Q: What does r2SCAN give for Ba3In7Ga4 intermetallic (C2/m, No. 12)?
A: The Ba 5d projected DOS at the Fermi level (states/eV per Ba atom) is 0.41, the In 5s projected DOS at the Fermi level (states/eV per In atom) is 0.094, the In 5p projected DOS at the Fermi level (states/eV per In atom) is 0.28, the Ga 4s projected DOS at the Fermi level (states/eV per Ga atom) is 0.061 and the Ga 4p projected DOS at the Fermi level (states/eV per Ga atom) is 0.29.

Task: estimate the r2SCAN result for Ti4Ni2Zn5 (P2/m).
Answer: Ti 3d projected DOS at the Fermi level (states/eV per Ti atom) 1.07, Ni 3d projected DOS at the Fermi level (states/eV per Ni atom) 0.39 and Zn 3d projected DOS at the Fermi level (states/eV per Zn atom) 0.013

Q: What does r2SCAN give for lanthanum palladium antimonide (La2Pd2Sb) (P4/mbm, No. 127)?
A: The La 5d projected DOS at the Fermi level (states/eV per La atom) is 0.90, the La 4f projected DOS at the Fermi level (states/eV per La atom) is 0.10, the Pd 4d projected DOS at the Fermi level (states/eV per Pd atom) is 0.18, the Sb 5s projected DOS at the Fermi level (states/eV per Sb atom) is 0.020 and the Sb 5p projected DOS at the Fermi level (states/eV per Sb atom) is 0.35.

Q: What does r2SCAN give for ordered Ta0.5Nb0.5Mo (P4/mmm, No. 123)?
A: The Ta 5d projected DOS at the Fermi level (states/eV per Ta atom) is 0.36, the Nb 4d projected DOS at the Fermi level (states/eV per Nb atom) is 0.35 and the Mo 4d projected DOS at the Fermi level (states/eV per Mo atom) is 0.52.

Q: What does r2SCAN give for Sc2Hf2Co3 intermetallic (R-3m, No. 166)?
A: The Sc 3d projected DOS at the Fermi level (states/eV per Sc atom) is 0.35, the Hf 5d projected DOS at the Fermi level (states/eV per Hf atom) is 0.53 and the Co 3d projected DOS at the Fermi level (states/eV per Co atom) is 0.24.

Q: What does r2SCAN give for Sr6CuAg2 intermetallic (C2/m, No. 12)?
A: The Sr 4d projected DOS at the Fermi level (states/eV per Sr atom) is 0.66, the Cu 3d projected DOS at the Fermi level (states/eV per Cu atom) is 0.030 and the Ag 4d projected DOS at the Fermi level (states/eV per Ag atom) is 0.021.

Q: What does r2SCAN give for HfCo4Al8 intermetallic (I4/mmm, No. 139)?
A: The Hf 5d projected DOS at the Fermi level (states/eV per Hf atom) is 0.60, the Co 3d projected DOS at the Fermi level (states/eV per Co atom) is 0.90 and the Al 3p projected DOS at the Fermi level (states/eV per Al atom) is 0.21.

Q: What does r2SCAN give for ZrPd8Al2 (C2/m)?
A: The Zr 4d projected DOS at the Fermi level (states/eV per Zr atom) is 0.89, the Pd 4d projected DOS at the Fermi level (states/eV per Pd atom) is 0.23 and the Al 3p projected DOS at the Fermi level (states/eV per Al atom) is 0.39.

Task: estimate the r2SCAN result for Pd6ZnAl3 intermetallic (P2_1/m, No. 11).
Answer: Pd 4d projected DOS at the Fermi level (states/eV per Pd atom) 0.21, Zn 3d projected DOS at the Fermi level (states/eV per Zn atom) 0.007 and Al 3p projected DOS at the Fermi level (states/eV per Al atom) 0.33

Task: estimate the r2SCAN result for CoNi12Rh3 intermetallic (P4/mmm, No. 123).
Answer: Co 3d projected DOS at the Fermi level (states/eV per Co atom) 0.89, Ni 3d projected DOS at the Fermi level (states/eV per Ni atom) 0.98 and Rh 4d projected DOS at the Fermi level (states/eV per Rh atom) 0.93

Q: What does r2SCAN give for USiAsO (Pmmn)?
A: The U 6d projected DOS at the Fermi level (states/eV per U atom) is 0.11, the U 5f projected DOS at the Fermi level (states/eV per U atom) is 0.55, the Si 3p projected DOS at the Fermi level (states/eV per Si atom) is 0.31, the As 4s projected DOS at the Fermi level (states/eV per As atom) is 0.006, the As 4p projected DOS at the Fermi level (states/eV per As atom) is 0.090 and the O 2p projected DOS at the Fermi level (states/eV per O atom) is 0.009.

Task: estimate the r2SCAN result for scandium monosulphide (P6_3/mmc, No. 194).
Answer: Sc 3d projected DOS at the Fermi level (states/eV per Sc atom) 0.92 and S 3p projected DOS at the Fermi level (states/eV per S atom) 0.037

Task: estimate the r2SCAN result for FePt9Ga2 intermetallic (P4/mmm, No. 123).
Answer: Fe 3d projected DOS at the Fermi level (states/eV per Fe atom) 0.16, Pt 5d projected DOS at the Fermi level (states/eV per Pt atom) 0.76, Ga 4s projected DOS at the Fermi level (states/eV per Ga atom) 0.038 and Ga 4p projected DOS at the Fermi level (states/eV per Ga atom) 0.096

Q: What does r2SCAN give for calcium silver silicide (Ca4Ag5Si3) (Cm, No. 8)?
A: The Ca 3d projected DOS at the Fermi level (states/eV per Ca atom) is 0.37, the Ag 4d projected DOS at the Fermi level (states/eV per Ag atom) is 0.038 and the Si 3p projected DOS at the Fermi level (states/eV per Si atom) is 0.33.

Q: What does r2SCAN give for Mg3Ag13 intermetallic (P4mm, No. 99)?
A: The Ag 4d projected DOS at the Fermi level (states/eV per Ag atom) is 0.033.

Q: What does r2SCAN give for Zn2InGa8 intermetallic (Cm, No. 8)?
A: The Zn 3d projected DOS at the Fermi level (states/eV per Zn atom) is 0.012, the In 5s projected DOS at the Fermi level (states/eV per In atom) is 0.11, the In 5p projected DOS at the Fermi level (states/eV per In atom) is 0.28, the Ga 4s projected DOS at the Fermi level (states/eV per Ga atom) is 0.093 and the Ga 4p projected DOS at the Fermi level (states/eV per Ga atom) is 0.24.

Q: What does r2SCAN give for SnGaCuNiLa (P4/nmm, No. 129)?
A: The Sn 5s projected DOS at the Fermi level (states/eV per Sn atom) is 0.029 and the Sn 5p projected DOS at the Fermi level (states/eV per Sn atom) is 0.32.

Task: estimate the r2SCAN result for ScAu6Zn5 intermetallic (Cmmm, No. 65).
Answer: Sc 3d projected DOS at the Fermi level (states/eV per Sc atom) 0.86, Au 5d projected DOS at the Fermi level (states/eV per Au atom) 0.065 and Zn 3d projected DOS at the Fermi level (states/eV per Zn atom) 0.006

Task: estimate the r2SCAN result for ScTaN2 (P63/mmc).
Answer: Sc 3d projected DOS at the Fermi level (states/eV per Sc atom) 0.018, Ta 5d projected DOS at the Fermi level (states/eV per Ta atom) 0.002 and N 2p projected DOS at the Fermi level (states/eV per N atom) 0.002

Q: What does r2SCAN give for NbNi4Rh intermetallic (F-43m, No. 216)?
A: The Nb 4d projected DOS at the Fermi level (states/eV per Nb atom) is 0.58, the Ni 3d projected DOS at the Fermi level (states/eV per Ni atom) is 0.52 and the Rh 4d projected DOS at the Fermi level (states/eV per Rh atom) is 0.71.

Q: What does r2SCAN give for barium manganese rhodium arsenide (BaMnRhAs2) (I-4m2, No. 119)?
A: The Ba 5d projected DOS at the Fermi level (states/eV per Ba atom) is 0.25, the Mn 3d projected DOS at the Fermi level (states/eV per Mn atom) is 0.38, the Rh 4d projected DOS at the Fermi level (states/eV per Rh atom) is 0.76, the As 4s projected DOS at the Fermi level (states/eV per As atom) is 0.023 and the As 4p projected DOS at the Fermi level (states/eV per As atom) is 0.36.

Q: What does r2SCAN give for titanium gold zinc nitride (Ti4AuZnN2) (P-6m2, No. 187)?
A: The Ti 3d projected DOS at the Fermi level (states/eV per Ti atom) is 0.62, the Au 5d projected DOS at the Fermi level (states/eV per Au atom) is 0.076, the Zn 3d projected DOS at the Fermi level (states/eV per Zn atom) is 0.020 and the N 2p projected DOS at the Fermi level (states/eV per N atom) is 0.034.

Task: estimate the r2SCAN result for Ba12RhPd6 intermetallic (R-3, No. 148).
Answer: Ba 5d projected DOS at the Fermi level (states/eV per Ba atom) 0.74, Rh 4d projected DOS at the Fermi level (states/eV per Rh atom) 0.15 and Pd 4d projected DOS at the Fermi level (states/eV per Pd atom) 0.060

Task: estimate the r2SCAN result for chromium manganese silicide (CrMnSi2) (P2_1, No. 4).
Answer: Cr 3d projected DOS at the Fermi level (states/eV per Cr atom) 0.33, Mn 3d projected DOS at the Fermi level (states/eV per Mn atom) 0.36 and Si 3p projected DOS at the Fermi level (states/eV per Si atom) 0.045

Task: estimate the r2SCAN result for VPt9Zn2 intermetallic (P4/mmm, No. 123).
Answer: V 3d projected DOS at the Fermi level (states/eV per V atom) 1.25, Pt 5d projected DOS at the Fermi level (states/eV per Pt atom) 0.81 and Zn 3d projected DOS at the Fermi level (states/eV per Zn atom) 0.010

Q: What does r2SCAN give for NbZnGa2 intermetallic (P4/mmm, No. 123)?
A: The Nb 4d projected DOS at the Fermi level (states/eV per Nb atom) is 0.89, the Zn 3d projected DOS at the Fermi level (states/eV per Zn atom) is 0.016, the Ga 4s projected DOS at the Fermi level (states/eV per Ga atom) is 0.063 and the Ga 4p projected DOS at the Fermi level (states/eV per Ga atom) is 0.23.

Task: estimate the r2SCAN result for SrPt2Be2 intermetallic (Fddd, No. 70).
Answer: Sr 4d projected DOS at the Fermi level (states/eV per Sr atom) 0.094 and Pt 5d projected DOS at the Fermi level (states/eV per Pt atom) 0.034

Task: estimate the r2SCAN+rVV10 result for CaIn4SnS8 (R3m).
Answer: Ca 3d projected DOS at the Fermi level (states/eV per Ca atom) 0.063, In 5s projected DOS at the Fermi level (states/eV per In atom) 0.050, In 5p projected DOS at the Fermi level (states/eV per In atom) 0.027, Sn 5s projected DOS at the Fermi level (states/eV per Sn atom) 0.88, Sn 5p projected DOS at the Fermi level (states/eV per Sn atom) 0.040 and S 3p projected DOS at the Fermi level (states/eV per S atom) 0.21

Q: What does r2SCAN give for manganese aluminum germanide (Mn2Al5Ge5) (Cmcm, No. 63)?
A: The Mn 3d projected DOS at the Fermi level (states/eV per Mn atom) is 0.53, the Al 3p projected DOS at the Fermi level (states/eV per Al atom) is 0.16, the Ge 4s projected DOS at the Fermi level (states/eV per Ge atom) is 0.040 and the Ge 4p projected DOS at the Fermi level (states/eV per Ge atom) is 0.32.

Q: What does r2SCAN give for Rh3IrIn4 intermetallic (P4/mmm, No. 123)?
A: The Rh 4d projected DOS at the Fermi level (states/eV per Rh atom) is 0.39, the Ir 5d projected DOS at the Fermi level (states/eV per Ir atom) is 0.30, the In 5s projected DOS at the Fermi level (states/eV per In atom) is 0.019 and the In 5p projected DOS at the Fermi level (states/eV per In atom) is 0.13.

Task: estimate the r2SCAN+rVV10 result for Y3BiTe2 (Immm).
Answer: Y 4d projected DOS at the Fermi level (states/eV per Y atom) 0.79, Bi 6s projected DOS at the Fermi level (states/eV per Bi atom) 0.007, Bi 6p projected DOS at the Fermi level (states/eV per Bi atom) 0.11, Te 5s projected DOS at the Fermi level (states/eV per Te atom) 0.006 and Te 5p projected DOS at the Fermi level (states/eV per Te atom) 0.070

Q: What does r2SCAN give for tantalum vanadium boride (TaVB3) (Cmcm, No. 63)?
A: The Ta 5d projected DOS at the Fermi level (states/eV per Ta atom) is 0.44, the V 3d projected DOS at the Fermi level (states/eV per V atom) is 1.05 and the B 2p projected DOS at the Fermi level (states/eV per B atom) is 0.075.